{"compound": "rock-salt scandium arsenide(100)", "space_group": "#225", "method": "r²SCAN", "surface energy per unit area [J/m^2]": 0.74}
{"compound": "Cd2SnGeP4", "space_group": "I-4", "system": "(102) surface", "method": "r²SCAN", "surface energy per unit area [J/m^2]": 0.74}
{"compound": "tetragonal TiCdLi₂O₄(112)", "space_group": "#121", "method": "r²SCAN", "surface energy per unit area [J/m^2]": 1.08}
{"compound": "monoclinic K₃BP₂(110)", "space_group": "#15", "system": "6.2 Å film", "method": "PBEsol", "surface energy per unit area [J/m^2]": 0.25}
{"compound": "hexagonal TiU₃Ge₅(0001)", "space_group": "#193", "method": "r²SCAN", "surface energy per unit area [J/m^2]": 1.47}
{"compound": "AgCuHgSnSe4", "space_group": "I-4", "system": "(101) surface", "method": "r2SCAN+rVV10", "surface energy per unit area [J/m^2]": 0.42}
{"compound": "monoclinic SnBeAsP(010)", "space_group": "#9", "method": "r²SCAN", "surface energy per unit area [J/m^2]": 0.89}
{"compound": "hexagonal Pb₃Zr₅(112̄2)", "space_group": "#193", "method": "r²SCAN", "surface energy per unit area [J/m^2]": 1.38}
{"compound": "orthorhombic cobalt dititanate(001)", "space_group": "#63", "method": "r2SCAN+U", "surface energy per unit area [J/m^2]": 0.98}
{"compound": "orthorhombic Ir₂Cr(001)", "space_group": "#63", "system": "10.6 Å film", "method": "PBEsol", "surface energy per unit area [J/m^2]": 2.96}
{"compound": "monoclinic Na₂MnS₂O₈(111̄)", "space_group": "#15", "system": "terminated by Na over O, O and SO₂", "method": "r2SCAN+U", "surface energy per unit area [J/m^2]": 0.42}
{"compound": "tetragonal zinc indium selenide(100)", "space_group": "#82", "system": "terminated by Se over Se and ZnIn₂", "method": "r2SCAN+rVV10", "surface energy per unit area [J/m^2]": 0.62}
{"compound": "tetragonal ordered Sc₂Mg₀.₅Zn₂.₅(105)", "space_group": "#123", "method": "r²SCAN", "surface energy per unit area [J/m^2]": 1.34}
{"compound": "hexagonal PtRh₃(0001)", "space_group": "#194", "system": "4.4 Å film", "method": "r²SCAN", "surface energy per unit area [J/m^2]": 1.92}
{"compound": "monoclinic ordered Sr₀.₂₅Ca₀.₇₅MgSi₂O₆(110)", "space_group": "#3", "method": "r2SCAN+rVV10", "surface energy per unit area [J/m^2]": 1.42}
{"compound": "rhombohedral MnAg₆F₁₂(112̄0)", "space_group": "#148", "system": "terminated by AgF over AgF and F", "method": "r²SCAN", "surface energy per unit area [J/m^2]": 0.30}
{"compound": "tetragonal GaMg₂AgTe₄(101)", "space_group": "#121", "method": "r²SCAN", "surface energy per unit area [J/m^2]": 0.40}
{"compound": "orthorhombic Mo₄WNb(100)", "space_group": "#35", "system": "6.3 Å film", "method": "PBEsol", "surface energy per unit area [J/m^2]": 3.64}
{"compound": "zinc-blende ZnTe(211)", "measured": "ZnTe (F-43m): surface energy 0.56 J/m² ((110) face, fracture energy, fracture experiments)", "method": "r2SCAN+rVV10", "surface energy per unit area [J/m^2]": 0.61}
{"compound": "Ti2GaAl", "space_group": "P4/mmm", "system": "(100) surface", "method": "r²SCAN", "surface energy per unit area [J/m^2]": 1.70}
{"compound": "orthorhombic AlPtSi(310)", "space_group": "#64", "method": "r²SCAN", "surface energy per unit area [J/m^2]": 1.61}
{"compound": "Mn2BeB", "space_group": "Amm2", "system": "(001) surface", "method": "r²SCAN", "surface energy per unit area [J/m^2]": 2.05}
{"compound": "BaAuAl2Ge", "space_group": "I4mm", "system": "(100) surface, 6.6 Å film", "method": "HSE06", "remark": "doubtful: it includes the strain energy of another functional's geometry", "surface energy per unit area [J/m^2]": 0.88}
{"compound": "V3B4", "space_group": "Immm", "system": "(110) surface", "method": "r²SCAN", "surface energy per unit area [J/m^2]": 3.23}